{"compound": "ordered Cu2Cd0.5Hg0.5Cl4", "space_group": "Amm2, orthorhombic", "system": "fixed Cu4CdHgBr8 cell", "method": "ωB97X", "calculated direct band gap [eV]": 6.793}
{"compound": "LiS", "space_group": "P63/mmc", "system": "+4.5% biaxial strain in the (0001) plane, other dimensions held", "method": "LDA", "calculated direct band gap [eV]": 1.283}
{"compound": "CrH6Sc2 (1 1 1)", "space_group": "Fm-3m, cubic", "system": "15.0 Å thin film", "method": "HLE16", "calculated direct band gap [eV]": 0.662}
{"compound": "BiCa2O6Sc", "space_group": "Fm-3m, cubic", "method": "HSE06", "calculated direct band gap [eV]": 4.179, "harmonic average of the effective mass of holes over crystal directions [m_e]": 1.158}
{"compound": "C8H18N2Se4", "space_group": "C2/m", "method": "r2SCAN+rVV10", "calculated direct band gap [eV]": 1.876}
{"compound": "BiF5N2", "space_group": "Immm, orthorhombic", "system": "+3.6% shear, axes [010] and [100]", "method": "HSEsol", "calculated direct band gap [eV]": 4.583}
{"compound": "Ba3Nb2O9Sr", "space_group": "P-3m1, trigonal", "system": "+6.75% shear, axes [0001] and [11-20]", "method": "MGGAC", "calculated direct band gap [eV]": 3.491}
{"compound": "tetragonal silver gallium disulfide (1 1 0)", "system": "16.0 Å thin film", "method": "PBEsol", "calculated direct band gap [eV]": 1.439, "experiment": "bulk AgGaS2 (I-42d): band gap 2.7 eV"}
{"compound": "hafnium(IV) sulfide (HfS2)", "space_group": "Fd-3m, cubic", "method": "HSE06+D3(BJ)", "calculated direct band gap [eV]": 1.339}
{"compound": "ordered AuAlS0.5Se1.5", "space_group": "C2, monoclinic", "method": "HSE06", "calculated direct band gap [eV]": 3.029}
{"compound": "BrO6PdRb", "space_group": "P312, trigonal", "system": "fixed CsPdO6Br cell", "method": "GW (G0W0 from HSE06)", "calculated direct band gap [eV]": 4.112}
{"compound": "zinc-blende ZnS", "space_group": "F-43m", "system": "-0.8% biaxial strain in the (110) plane", "method": "QSGW", "calculated direct band gap [eV]": 4.165, "experiment": "unstrained ZnS (zincblende, F-43m): band gap 3.7 eV (300 K)"}
{"compound": "Cl3Cs2FH2", "space_group": "Fmm2, orthorhombic", "method": "HSE06", "calculated direct band gap [eV]": 6.148}
{"compound": "bismuth oxyselenide (Bi2O2Se)", "space_group": "I4/mmm, tetragonal", "system": "(110) plane strained biaxially by +3%, remaining dimensions unchanged", "method": "PBEsol", "calculated direct band gap [eV]": 1.079}
{"compound": "H46N2O2Si20Zn2", "space_group": "P-1, triclinic", "method": "LDA", "calculated direct band gap [eV]": 3.078}
{"compound": "Ca3Na3P2Sb", "space_group": "P-62m, hexagonal", "system": "fixed Na3Sr3P2Sb cell", "method": "PBEsol", "calculated direct band gap [eV]": 0.553}
{"compound": "CeIN", "space_group": "P4/nmm, tetragonal", "method": "HSE06+D3(BJ)", "calculated direct band gap [eV]": 2.236}
{"compound": "CdHe2TiF6", "space_group": "Fm-3m", "method": "mBJ", "calculated direct band gap [eV]": 6.176}
{"compound": "ordered Mg0.8Zn0.2S", "space_group": "R3m, rhombohedral", "method": "AM05", "calculated direct band gap [eV]": 2.706}
{"compound": "GeSi4", "space_group": "I-4m2", "system": "at 1 GPa", "method": "HSE06", "calculated direct band gap [eV]": 1.039}
{"compound": "KRhSe2", "space_group": "P-3m1", "method": "HSEsol", "calculated direct band gap [eV]": 2.044}
{"compound": "AlO3Sb", "space_group": "Cm, monoclinic", "system": "fixed SbGaO3 cell", "method": "HSE06", "calculated direct band gap [eV]": 4.316, "median energy of optical transitions [eV]": 8.913}
{"compound": "GeBi2S2Te2", "space_group": "R3m", "system": "sheet, 1 layer", "method": "HSE12s", "calculated direct band gap [eV]": 1.534}
{"compound": "zinc metatitanate (ZnTiO3)", "space_group": "R-3, rhombohedral", "method": "HSE06", "calculated direct band gap [eV]": 3.969, "experiment": "ZnTiO3 (rhombohedral, R-3): optical gap 3.28 eV (direct Tauc plot, phase assigned within multiphase powder, diffuse reflectance Tauc plot)"}